Computed values

We ran r²SCAN shifted to the HSE06 gap on LiGa(CO3)2 (space group R-3) and found that its optical absorption edge at 1 μm⁻¹ (direct transitions only) is 6.68 eV, its theoretical E_onset − Eg is 0.81 eV, its optical absorption edge at 10 μm⁻¹ (direct transitions only) is 7.03 eV, its linear absorption coefficient (direct transitions, 589 nm) is 0.00 per μm and its ideal PCE at 0.5 μm absorber thickness (direct transitions only) is 0.0 %. We ran r²SCAN+rVV10 on BiGeTe3 (space group P-31m) (evaluated at temperature T = 300 K) and found that its lattice thermal conductivity along the a axis is 2.5 W m-1 K-1, its κph ∥ b is 2.5 W m-1 K-1 and its κ_lat (c axis) is 0.87 W m-1 K-1.